First-principles data

[r2SCAN+U+rVV10] CuZn(OH)3Cl (P21/m): calculated band-gap energy = 2.33 eV
[r2SCAN+U] Na2PbNiF6 (C2/m): electron effective mass = 3.30 m₀
[r2SCAN+rVV10] Pnnm NiSb2(010) on Pm-3m Na3OCl(100), fit 4 (remark: this method failed a lab check: work of separation): ideal work of separation (W_sep) = 0.772 J m⁻²
[DFT (r2SCAN)] DyVO4 (I41/a), at 600 K: median free path of the heat carriers = 15 nm, median group velocity of heat-carrying phonons = 2.9 km s⁻¹, median lifetime of heat-carrying phonons = 4.1 ps
[hybrid DFT (HSE06)] Sc2Te3 (Fddd): total magnetic moment per atom = 0.00 μB per atom
[DFT (r2SCAN)] Si2Sr (P4_2/mmc): incompressibility = 55 GPa [measured: Si2Sr (Si2Sr type, P4332): bulk modulus = 50.3 GPa]
[r2SCAN+rVV10 and r2SCAN] ordered BaSe1.5S0.5 (P1): hole polaron coupling constant (Froehlich alpha) = 2.89, binding energy of the hole polaron = 54 meV, hole-polaron mass m_pol = 2.8 m₀, effective LO phonon energy ħω_LO = 18 meV
[r2SCAN+rVV10] MgSn2As2 (I41/amd): atomic volume = 29.0 Å³ per atom